First-principles data

- copper(I) chloride (P4₂/ncm), freestanding sheet, 2-layer slab: PBE+D3(BJ) cleavage energy 0.3 J/m²
- indium monoselenide (R3m), freestanding sheet, 3-layer slab: PBE+D3(BJ) cleavage energy 0.3 J/m²